Q: What does DFT (r2SCAN) give for Ti₄InGaN₂ [P6̄m2, hexagonal]?
A: The elastic constant (C11) is 307 GPa, the elastic constant (C12) is 77.5 GPa, the elastic constant (C13) is 102 GPa, the elastic constant (C33) is 284 GPa and the elastic constant (C44) is 116 GPa.

Task: estimate the DFT (r2SCAN) result for Y₃Pd₂Pt [P2₁/m, monoclinic].
Answer: elastic constant (C46) 1.2 GPa

Task: estimate the r2SCAN+U result for NaV(SO4)2 [C2/m].
Answer: elastic constant (C11) 94.4 GPa, elastic constant (C12) 37.6 GPa, elastic constant (C13) 13.2 GPa, elastic constant (C22) 186 GPa, elastic constant (C23) 28.5 GPa and elastic constant (C33) 46.8 GPa

Q: What does DFT (r2SCAN) give for Ti₂FeSi₂ [C2/m, monoclinic]?
A: The elastic constant (C44) is 106 GPa, the elastic constant (C55) is 97.7 GPa, the elastic constant (C66) is 116 GPa, the elastic constant (C15) is 1.6 GPa, the elastic constant (C25) is 5.1 GPa and the elastic constant (C35) is 12.0 GPa.

Task: estimate the DFT (r2SCAN) result for skutterudite iridium triphosphide [Im3̄, cubic].
Answer: elastic constant (C11) 358 GPa, elastic constant (C12) 96.2 GPa and elastic constant (C44) 125 GPa

Task: estimate the r2SCAN+rVV10 result for ordered Sr₀.₂₅Ca₀.₇₅Se [Cmmm, orthorhombic].
Answer: elastic constant (C11) 96.5 GPa, elastic constant (C12) 18.1 GPa, elastic constant (C13) 41.0 GPa, elastic constant (C22) 119 GPa, elastic constant (C23) 18.3 GPa and elastic constant (C33) 95.9 GPa

Q: What does DFT (r2SCAN) give for Sc4Mg5Ag2 [P2/m] (remark: elastically unstable)?
A: The elastic constant (C44) is 18.1 GPa, the elastic constant (C55) is 31.3 GPa, the elastic constant (C66) is -0.7 GPa, the elastic constant (C15) is -6.5 GPa, the elastic constant (C25) is 0.3 GPa and the elastic constant (C35) is 4.4 GPa.

Q: What does r2SCAN+rVV10 give for C₁₀H₁₀Cl₆N₂O₂U [P1̄, triclinic]?
A: The elastic constant (C45) is 2.4 GPa, the elastic constant (C46) is -3.8 GPa and the elastic constant (C56) is -2.0 GPa.